DFT results

Sb$_{2}$SnTe$_{4}$ (space group R-3m), lead substitutional on tin, 1-in-4 replacement
functional: DFT-HSE06
remark: doubtful: it includes the strain energy of another functional's geometry
ΔE$_{sub}$: -0.31 eV

O$_{6}$Pt$_{2}$Sn (space group C2/m)
functional: r²SCAN+rVV10 and r²SCAN
Fröhlich coupling constant α for holes: 2.15
polaron binding energy for holes: 106 meV
polaron mass for holes: 4.6 m0
average longitudinal optical (LO) phonon energy: 52 meV

ordered GdI$_{0.5}$Cl$_{2.5}$ (space group Pm)
functional: r²SCAN+rVV10
occupied Cl 3p band center relative to the valence band maximum: -2.67 eV

KLi$_{2}$S$_{4}$V (space group Ama2)
functional: DFT-HSE06
calculated E$_{g}$^dir: 2.45 eV
calculated band gap including spin-orbit coupling: 2.45 eV